Compound & Space group & Functional & Result \\
\hline
1L-MoTeSe/1L-PtSeTe & - & r2SCAN+rVV10 & interlayer binding energy 16.07 meV/Å^2; interface spacing 3.678 Å; interface dipole (ID) 0.114 eV \\
HgZnMg₂S₄ & P4̄2m & PET-OMat-S (machine-learned potential) & lowest zone-center optical phonon frequency (negative if imaginary) 44.61 cm^-1 \\